Simulation summary

Ba2CeNiO5 in Cmc21; r2SCAN+U; energy above hull: 99 meV/atom; density: 6.11 g/cm³
tetragonal AgCuF$_{3}$ in P4/mmm; r2SCAN+U; energy above hull: 55 meV/atom; density: 6.05 g/cm³
triclinic C$_{9}$H$_{15}$N$_{3}$O in P$\bar{1}$; r2SCAN+rVV10; energy above hull: 143 meV/atom; cohesive energy: 4.52 eV/atom; density: 1.35 g/cm³
monoclinic FeSe in P2/c; r2SCAN+rVV10; energy above hull: 27 meV/atom; cohesive energy: 4.17 eV/atom; density: 5.32 g/cm³ [lab value: FeSe (P4/nmm): cohesive energy 707 kJ/mol, or 3.66 eV per atom (heats of formation), density 6.7 g/cm³ (300 K)]
rhombohedral SrSiF in R$\bar{3}$m; r²SCAN; energy above hull: 56 meV/atom; cohesive energy: 4.72 eV/atom; density: 3.60 g/cm³
NbLi₆RbO₆ in R-3m; r²SCAN; energy above hull: 0.0 meV/atom; cohesive energy: 4.72 eV/atom; density: 3.69 g/cm³
rhombohedral FrPbF$_{3}$ in R3c; r²SCAN; energy above hull: 0.0 meV/atom; density: 7.13 g/cm³; formation energy with spin-orbit coupling: -2.607 eV/atom
BiBO3 in Pna21; r²SCAN; energy above hull: 45 meV/atom; cohesive energy: 5.34 eV/atom; density: 7.00 g/cm³; formation energy with spin-orbit coupling: -1.839 eV/atom
cubic MoSI in F$\bar{4}$3m; r²SCAN; energy above hull: 0.0 meV/atom; cohesive energy: 4.01 eV/atom; density: 5.90 g/cm³; formation energy with spin-orbit coupling: -0.718 eV/atom
UK₂Br₆ in P-31m; r2SCAN+rVV10; energy above hull: 49 meV/atom; cohesive energy: 3.63 eV/atom; density: 3.80 g/cm³; formation energy with spin-orbit coupling: -1.751 eV/atom
tetragonal KNaEuTaO$_{5}$ in P4/nmm; r²SCAN; energy above hull: 0.0 meV/atom; cohesive energy: 5.74 eV/atom; density: 5.95 g/cm³; formation energy with spin-orbit coupling: -2.830 eV/atom
triclinic C$_{9}$H$_{13}$AgBr$_{2}$N$_{4}$S in P$\bar{1}$; r2SCAN+rVV10; energy above hull: 214 meV/atom; cohesive energy: 4.39 eV/atom; density: 2.22 g/cm³